Computed values

Zn2Ga3AlO8 (R-3m)
functional: DFT (r2SCAN)
conventional cell volume (hexagonal axes): 426.2 Å³
number of formula units Z: 3

Cd2TiO4 (P4322)
functional: MACE-MPA-0 (machine-learned potential)
volume of the unit cell (28 atoms): 378.5 Å³